With r2SCAN+U, we obtain for BeCu2O2 (I4/mmm) (temperature: 300, grain: 20) a largest principal value of the r2SCAN+U BTE lattice thermal conductivity tensor at 300 K of 28.49 W m-1 K-1, a r2SCAN+U BTE mean phonon thermal conductivity at 300 K neglecting phonon-isotope scattering of 23.06 W m-1 K-1, a four-phonon contribution to the total scattering rate of heat-carrying phonons at 300 K (BTE, r2SCAN+U) of 12.9 %, a phonon mean free path at 50% cumulative lattice thermal conductivity at 300 K (BTE, r2SCAN+U) of 77.5 nm, a κ_ph,a (300 K, r2SCAN+U BTE) of 19.88 W m-1 K-1 and a lattice thermal conductivity along the b axis at 300 K (BTE, r2SCAN+U) of 19.88 W m-1 K-1.
Calculations on Ba3SrMo4O16 (P-4) (temperature: 300) with r2SCAN+U yield a largest principal value of the r2SCAN+U BTE lattice thermal conductivity tensor at 300 K of 2.19 W m-1 K-1, a r2SCAN+U BTE mean phonon thermal conductivity at 300 K neglecting phonon-isotope scattering of 2.05 W m-1 K-1, a four-phonon contribution to the total scattering rate of heat-carrying phonons at 300 K (BTE, r2SCAN+U) of 11.0 %, a phonon mean free path at 50% cumulative lattice thermal conductivity at 300 K (BTE, r2SCAN+U) of 18.3 nm, a κ_ph,a (300 K, r2SCAN+U BTE) of 2.19 W m-1 K-1 and a lattice thermal conductivity along the b axis at 300 K (BTE, r2SCAN+U) of 2.19 W m-1 K-1.
Calculations on Cr12Ni8Tl3RbCs4O48 (R3) (temperature: 300) with r2SCAN+U (remark: without scattering by spins) yield a largest principal value of the r2SCAN+U BTE lattice thermal conductivity tensor at 300 K of 0.69 W m-1 K-1, a r2SCAN+U BTE mean phonon thermal conductivity at 300 K neglecting phonon-isotope scattering of 0.68 W m-1 K-1, a κ_ph,a (300 K, r2SCAN+U BTE) of 0.69 W m-1 K-1, a lattice thermal conductivity along the b axis at 300 K (BTE, r2SCAN+U) of 0.69 W m-1 K-1 and a phonon thermal conductivity in the c direction at 300 K from the BTE with r2SCAN+U force constants of 0.65 W m-1 K-1.
Calculations on Al8Mn3ZnO16 (P-4m2) (temperature: 300) with r2SCAN+U (remark: without scattering by spins) yield a largest principal value of the r2SCAN+U BTE lattice thermal conductivity tensor at 300 K of 18.53 W m-1 K-1, a r2SCAN+U BTE mean phonon thermal conductivity at 300 K neglecting phonon-isotope scattering of 18.40 W m-1 K-1, a κ_ph,a (300 K, r2SCAN+U BTE) of 18.13 W m-1 K-1, a lattice thermal conductivity along the b axis at 300 K (BTE, r2SCAN+U) of 18.13 W m-1 K-1 and a phonon thermal conductivity in the c direction at 300 K from the BTE with r2SCAN+U force constants of 18.53 W m-1 K-1.